First-principles data

ZrSiO<sub>4</sub>(101)/Sb(0001) interface | r2SCAN+rVV10 (remark: this method failed a lab check: a work of adhesion's change between two substrates) | work of separation: 0.43 J/m² | work of adhesion (at most twice the metal's surface energy): 0.43 J/m² | contact angle: 64 degrees
YVO<sub>4</sub>(100)/Ir(001) interface | r2SCAN+rVV10 (remark: this method failed a lab check: a work of adhesion's change between two substrates) | work of separation: 1.12 J/m² | work of adhesion (at most twice the metal's surface energy): 1.12 J/m² | contact angle: 133 degrees
ZnCO<sub>3</sub>(10-14) (R-3c)/CdO(100) (Fm-3m) | r2SCAN+rVV10 | work of separation: 0.59 J/m² | shortest distance across: 1.99 Å | interface dipole: 0.87 eV
GeSe(100) (Pnma)/SrZrN<sub>2</sub>(10-14) (R-3m) | r2SCAN+rVV10 | work of separation: 0.92 J/m² | shortest distance across: 1.85 Å | interface dipole: 1.62 eV
Cu(001) on ZrO2(001) (baddeleyite structure) | r2SCAN+rVV10 (remark: this method failed a lab check: a work of adhesion's change between two substrates) | work of separation: 1.20 J/m² | work of adhesion (at most twice the metal's surface energy): 1.20 J/m² | contact angle: 114 degrees; vs expt.: Cu on ZrO2: work of adhesion 0.65 J/m² (liquid metal)
LaPd<sub>3</sub>(110) (Pm-3m)/TiO<sub>2</sub>(101) (I4<sub>1</sub>/amd) | r2SCAN+rVV10 (remark: this method failed a lab check: work of separation) | work of separation: 1.43 J/m²
Mg<sub>3</sub>Sb<sub>2</sub>(10-11) (P-3m1)/Mg<sub>2</sub>Sn(111) (Fm-3m) | r2SCAN+rVV10 | work of separation: 0.900 J/m² | shortest distance across: 2.85 Å | interface dipole: 0.390 eV
RuAs<sub>2</sub>(010) (Pnnm)/MgB<sub>7</sub>(001) (Imma) | r2SCAN+rVV10 | work of separation: 2.19 J/m² | shortest distance across: 2.00 Å | interface dipole: 0.47 eV
ZrPtGe(001) (Pnma)/V<sub>3</sub>Si(111) (Pm-3n) | r2SCAN+rVV10 | work of separation: 4.38 J/m² | shortest distance across: 2.47 Å | contact potential: 0.58 eV
ZrNi<sub>3</sub>(10-10) (P6<sub>3</sub>/mmc)/LaCu<sub>2</sub>(10-10) (P6/mmm), coincidence cell 2 | r2SCAN+rVV10 | work of separation: 3.55 J/m² | shortest distance across: 2.28 Å | contact potential: -0.134 eV
Au(100) (Fm-3m)/BaTe<sub>3</sub>(001) (P-42<sub>1</sub>m), coincidence cell 3 | r2SCAN+rVV10 (remark: this method failed a lab check: work of separation) | work of separation: 0.912 J/m²
CoSi<sub>2</sub>(110) (Fm-3m)/Li<sub>3</sub>N(10-10) (P6/mmm) | r2SCAN+rVV10 (remark: this method failed a lab check: work of separation) | work of separation: 1.45 J/m²